Calculated properties

amorphous Ge14Te78Se8 / r²SCAN+rVV10 (remark: a learned potential made the glass) / S_vib at T = 300 K 5.93 k_B per atom / zero-point energy 18.9 meV/atom
delafossite silver aluminium oxide (AgAlO2) [R-3m] / DFT (PBEsol) (remark: doubtful: it relaxed to a cell whose proportions differ from the given one's by over 8%) / αV/3 (300 K) 6.679 ppm/°C / thermodynamic Grüneisen parameter γth at 300 K 1.206 / constant-pressure heat capacity (Cp) at 300 K 74.20 J/(mol K) / S_298.15 72.64 J/(mol K)
rhombohedral In8SnBi6 [R-3] / r²SCAN+rVV10 / energy above the convex hull 78 meV/atom / E_coh 2.62 eV/atom / total DOS at the Fermi energy 0.43 per eV per atom / bare electronic specific heat coefficient γ 15.3 mJ/(mol K²) / density 8.11 g cm⁻³ / formation energy with SOC 0.060 eV/atom
YCoC2 [Amm2] / DFT (r2SCAN) / energy above the convex hull 5 meV/atom / E_coh 6.40 eV/atom / total DOS at the Fermi energy 0.35 per eV per atom / bare electronic specific heat coefficient γ 3.32 mJ/(mol K²) / density 5.98 g cm⁻³
La6Zn5Al [Cmmm] / DFT (r2SCAN) / energy above the convex hull 16 meV/atom / E_coh 3.21 eV/atom / total DOS at the Fermi energy 1.00 per eV per atom / bare electronic specific heat coefficient γ 28.4 mJ/(mol K²) / density 6.16 g cm⁻³
rhombohedral YTi6Ge4 [R-3m] / DFT (r2SCAN) / energy above the convex hull 100 meV/atom / E_coh 5.01 eV/atom / total DOS at the Fermi energy 0.66 per eV per atom / bare electronic specific heat coefficient γ 17.2 mJ/(mol K²) / density 5.76 g cm⁻³
orthorhombic ScAu3 [Pmmn] / DFT (r2SCAN) / phonon entropy Sph(50 K) 31.2 J/(mol K) / phonon entropy Sph(100 K) 76.8 J/(mol K) / phonon entropy Sph(200 K) 137.6 J/(mol K) / phonon entropy Sph(298 K) 175.6 J/(mol K) / phonon entropy Sph(600 K) 244.0 J/(mol K) / phonon entropy Sph(1000 K) 294.8 J/(mol K)
MoWIrNi [Fmmm] / PBEsol+DMFT / γel 7.604 mJ/(mol K²)